First-principles data

aluminate sodalite Cd4Al6O12Te by r2SCAN -> unit cell volume 723.6 Å³, number of formula units Z 2, volume per atom 15.73 Å³
SrGeO3 (space group Pm-3m) by PBEsol -> unit cell volume (Z = 1) 55.03 Å³
MgZrCo4 (space group F-43m) by PBEsol -> unit cell volume 307.7 Å³, number of formula units Z 4
LaRuIrB2 (space group I-4m2) by vdW-DF -> unit cell volume (Z = 2) 165.0 Å³, volume per atom 16.50 Å³
cubic double perovskite strontium aluminum tantalate by PBEsol -> unit cell volume 472.2 Å³, number of atoms in the cell 40
La3AlO (space group Cmcm) by SevenNet-l3i5 (machine-learned potential) -> unit cell volume 509.0 Å³, number of atoms in the cell 20
PbB2ZrO6 (space group R-3) by LDA -> unit cell volume (hexagonal axes, Z = 3) 355.7 Å³, volume per atom 11.86 Å³
ordered Sn0.5Si0.5O2 (space group Cmmm) by PBE+U -> unit cell volume (12 atoms) 122.5 Å³